formula  space group  theory  result
Tl₂CaZrS₄  C2/c, no. 15  r2SCAN  unit-cell volume 802.9 Å³; number of formula units Z 4
CaFe2(CO3)4  R-3  r²SCAN+U  unit-cell volume (hexagonal axes, Z = 3) 608.8 Å³
TiRhAgSn  F4̄3m, no. 216  LDA  unit cell volume 256.6 Å³; number of atoms in the cell 16
Ca₃Ni₂Sn₇  Cmmm, no. 65  r²SCAN+rVV10  cell volume V 571.4 Å³; number of formula units Z 2
calcite-type indium(III) borate  -  PET-MAD-S 1.6 (machine-learned potential)  cell volume V (hexagonal axes) 314.7 Å³; number of atoms in the cell 30; volume per atom 10.49 Å³
titanium(II) bromide  Fm3̄m, no. 225  PBEsol  unit-cell volume 276.3 Å³; number of atoms in the cell 12; volume per atom 23.03 Å³
Rh2CuAl2  P3m1  PBEsol  volume of the unit cell 73.76 Å³; number of atoms in the cell 5
CeCoIn₅  P4/mmm, no. 123  r2SCAN  volume of the conventional unit cell 160.9 Å³; number of formula units Z 1
Pt  Fm-3m  AM05  unit-cell volume 59.60 Å³; number of atoms in the cell 4
Hf2Au2Al3Ga  Fmmm  PET-MAD-S 1.6 (machine-learned potential)  volume of the conventional unit cell 539.6 Å³; number of formula units Z 4
stannic selenide  Fdd2, no. 43  HSE06+D3  conventional cell volume (Z = 24) 2327 Å³
AgMnInTe₃  P1, no. 1  PET-OMat-S (machine-learned potential)  volume of the conventional unit cell 202.7 Å³; number of atoms in the cell 6
Ir21Al2Cd  Immm  r2SCAN  cell volume (Z = 2) 686.0 Å³; volume per atom 14.29 Å³
CdGa₂GeAs₄  I4̄2m, no. 121  r²SCAN+rVV10  unit cell volume 378.9 Å³; number of atoms in the cell 16
Cs₂PbZn₂Se₃S  Cm, no. 8  PBEsol  unit cell volume 521.1 Å³; number of atoms in the cell 18
Sc3Te3Se  I4132  r²SCAN+rVV10  unit cell volume 1473 Å³; number of atoms in the cell 56